Computed values

Zr2TiAu [P4/mmm] | r2SCAN meta-GGA | volume of the conventional unit cell 80.19 Å³ | number of formula units Z 1
zircon-type VPrO4 | r2SCAN meta-GGA | cell volume 356.2 Å³ | number of formula units Z 4 | volume per atom 14.84 Å³
Ga2BeSiN4 [I-42m] | PET-OMAD-S (machine-learned potential) | unit cell volume (Z = 2) 157.2 Å³
Li2VNbO6 [R3] | GGA-PBEsol | conventional cell volume (hexagonal axes) 297.6 Å³ | number of atoms in the cell 30
Bi4TeSO12 [C222] | rMS-RPBEl | conventional cell volume (Z = 2) 521.9 Å³
Zn3MgO4 [Amm2] | GGA-PBEsol | cell volume V 197.4 Å³ | number of formula units Z 2
GaScLa2O6 [Fm-3m] | MACE-MPA-0 (machine-learned potential) | unit-cell volume 506.2 Å³ | number of formula units Z 4
Ni3ZrY2Si3 [P-6m2] | r2SCAN meta-GGA | conventional cell volume (9 atoms) 153.3 Å³
TaRuPtCu [F-43m] | r2SCAN meta-GGA | cell volume V 232.8 Å³ | number of atoms in the cell 16
AuAlSe2 [P42/m] | vdW-DF2 | cell volume (8 atoms) 262.9 Å³ | volume per atom 32.86 Å³
SnLaPb2TlSe4S [R3m] | r2SCAN meta-GGA | volume of the unit cell (hexagonal axes) 901.5 Å³ | number of formula units Z 3
AuPdTi2 [Pmm2] | GGA-PBE | unit cell volume (Z = 1) 65.29 Å³ | volume per atom 16.32 Å³
Sn2InPt2RhY3 [Amm2] | r2SCAN meta-GGA | conventional cell volume 384.7 Å³ | number of atoms in the cell 18
Ti3Zr3C2N4 [Cm] | PET-MAD-S 1.6 (machine-learned potential) | volume of the conventional unit cell 266.7 Å³ | number of formula units Z 2 | volume per atom 11.11 Å³
Rb2SrSn2S4 [C2/m] | GGA-PBEsol | unit cell volume (Z = 2) 531.6 Å³ | volume per atom 29.53 Å³
Ca2NH [P-3m1] | DFT-LDA | unit cell volume 60.48 Å³ | number of formula units Z 1 | volume per atom 15.12 Å³